First-principles data

Task: estimate the r²SCAN result for TiW2O8 [C2/c].
Answer: conventional cell volume (Z = 4) 520.1 Å³ and volume per atom 11.82 Å³

Q: What does r²SCAN give for MnAuS2 [No. 194]?
A: The cell volume is 160.6 Å³ and the number of atoms in the cell is 8.

Task: estimate the r²SCAN result for SrMgCu2Zn2 [No. 164].
Answer: volume of the unit cell 116.3 Å³, number of formula units Z 1 and volume per atom 19.38 Å³

Task: estimate the PBEsol result for MgLa2N [No. 194].
Answer: volume of the unit cell (Z = 2) 202.6 Å³

Task: estimate the r²SCAN result for stannite-type CZGSe.
Answer: cell volume 348.2 Å³ and number of formula units Z 2

Task: estimate the r2SCAN+rVV10 result for Ba2Zn2I [R-3m].
Answer: volume of the unit cell (hexagonal axes) 516.0 Å³ and number of formula units Z 3

Task: estimate the PBEsol result for TiGeSi [No. 43].
Answer: unit cell volume 352.0 Å³ and number of atoms in the cell 24

Task: estimate the PBEsol result for Sc4RuCu2Ga [No. 166].
Answer: unit-cell volume (hexagonal axes, Z = 3) 403.2 Å³ and volume per atom 16.80 Å³

Q: What does r²SCAN give for Sc2ZrFe6 [No. 141]?
A: The unit-cell volume is 528.5 Å³ and the number of atoms in the cell is 36.

Q: What does HSE06+D3 give for GaAlSb2 [No. 160]?
A: The volume of the unit cell (hexagonal axes) is 334.6 Å³ and the number of formula units Z is 3.

Task: estimate the r2SCAN+D4 result for Bi2Sb4Te6Se3 [No. 164].
Answer: unit cell volume 475.7 Å³ and number of atoms in the cell 15

Task: estimate the r²SCAN result for calcium carbonate [No. 62].
Answer: conventional cell volume 249.8 Å³ and number of atoms in the cell 20

Q: What does r²SCAN give for NaLaSe2 [No. 166]?
A: The cell volume (hexagonal axes) is 343.1 Å³, the number of atoms in the cell is 12 and the volume per atom is 28.59 Å³.

Q: What does r2SCAN+U give for Lu2VO5 [No. 15]?
A: The unit cell volume is 851.8 Å³ and the number of formula units Z is 8.

Task: estimate the PBEsol result for AuInSnTe4 [No. 82].
Answer: unit cell volume 456.6 Å³ and number of formula units Z 2

Task: estimate the r2SCAN+rVV10 result for lead metaantimonate [No. 162].
Answer: unit cell volume 130.6 Å³ and number of atoms in the cell 9

Q: What does AM05 give for NbPd2P2 [P-3m1]?
A: The unit cell volume (5 atoms) is 76.60 Å³.

Q: What does HSE06 give for CsInS2 [I-4m2]?
A: The cell volume (8 atoms) is 237.4 Å³.

Q: What does MS-B86bl give for Y2ZrScSn4 [No. 8]?
A: The volume of the unit cell (16 atoms) is 405.8 Å³.

Task: estimate the HSE06 result for Sr2In6Ge [No. 164].
Answer: cell volume 251.1 Å³, number of atoms in the cell 9 and volume per atom 27.90 Å³

Task: estimate the r²SCAN result for CaGa2SiO6 [No. 5].
Answer: volume of the conventional unit cell (40 atoms) 446.0 Å³

Task: estimate the r²SCAN result for MgPtIn [No. 216].
Answer: volume of the conventional unit cell (Z = 4) 252.3 Å³ and volume per atom 21.03 Å³

Q: What does r²SCAN give for Sr3CrRh2O9 [P4/mmm]?
A: The cell volume V (15 atoms) is 177.8 Å³.

Task: estimate the revTPSS result for Mg5PdAl [P4/mmm].
Answer: unit cell volume (Z = 1) 142.5 Å³